cubic Ga7AlSb8 (F-43m), antimony self-interstitial, under the most favorable growth conditions for the defect by r²SCAN+rVV10 with HSE06 band edges => E_form (E_F at midgap) 3.44 eV
zinc telluride, tungsten interstitial, under the most favorable growth conditions for the defect by r²SCAN+rVV10 with HSE06 band edges => E_form (E_F at midgap) 5.54 eV
monoclinic copper germanium sulfide, magnesium replacing copper, lattice site 4a (0 0.08 0), growth environment most favourable for its incorporation by r²SCAN with HSE06 band edges (remark: further charges may be stable) => E_form (E_F at midgap) 0.82 eV
monoclinic BiSb7Te12 (C2/m), vacancy on the antimony sublattice, 8j site at (0.15, 0.38, 0.19), most favorable growth conditions for the defect by r²SCAN+rVV10 with HSE06 band edges => E_form (E_F at midgap) -0.06 eV
monoclinic Cu2HgSiTe3Se (Cm), chromium replacing copper, under the most favorable growth conditions for the defect by r²SCAN+rVV10 with HSE06 band edges (remark: further charges may be stable) => E_form (E_F at midgap) 1.52 eV
tetragonal B2CS (I-42d), sulfur on the carbon site, under the most favorable growth conditions for the defect by r²SCAN with HSE06 band edges (remark: further charges may be stable) => E_form (E_F at midgap) 2.86 eV
CuAu-ordered InGaP2 (P-4m2), Ga on In's site, in the growth that favours it most by r²SCAN with HSE06 band edges => E_form (E_F at midgap) -0.01 eV
WO2Cl2 (Pmc21), interstitial H, in the growth that favours it most by r²SCAN+rVV10 with HSE06 band edges (remark: further charges may be stable) => E_form (E_F at midgap) -0.14 eV
Lu2Ge2O7 (P-1), N on O's site, site 2i at 0.04 0.9 0.64, in the growth that favours it most by r²SCAN with HSE06 band edges => E_form (E_F at midgap) 2.88 eV
tetragonal CuIn2PS2 (I-4m2), oxygen replacing phosphorus, under the most favorable growth conditions for the defect by r²SCAN with HSE06 band edges (remark: further charges may be stable) => E_form (E_F at midgap) 1.82 eV
RbBS3 (P21/c), B vacancy, in the growth that favours it most by r²SCAN with HSE06 band edges (remark: further charges may be stable) => E_form (E_F at midgap) 0.91 eV
CrVO4-type indium phosphate, neodymium replacing indium, under the most favorable growth conditions for the defect by r²SCAN with HSE06 band edges => E_form (E_F at midgap) 1.11 eV